crystal & space group & theory & remark & result \\
\hline
EuIBr & Pnma & r2SCAN+rVV10 & - & bulk modulus B$_0$ 35 GPa \\
orthorhombic BeSiN$_2$ & Pna2$_1$ & r²SCAN & - & dω_max/dP 3.5 cm-1/GPa; Grüneisen parameter of the highest-frequency mode 0.87; lowest mode Grüneisen constant from 50 cm-1 upwards 0.03; bulk modulus B 236 GPa \\
SrAl4Sb2O12 & I4/m & r²SCAN & - & Fröhlich coupling constant α for electrons 2.49; electron polaron stabilization energy 154 meV; polaron mass for electrons 0.73 m_e; hole–LO-phonon Fröhlich coupling α$_h$ 5.08; hole polaron stabilization energy 328 meV; effective mass of the hole polaron 7.8 m_e \\
PtSc6O12 & R-3 & r²SCAN & without LO-TO splitting & maximum zone-center phonon frequency (no LO-TO splitting) 689 cm⁻¹ \\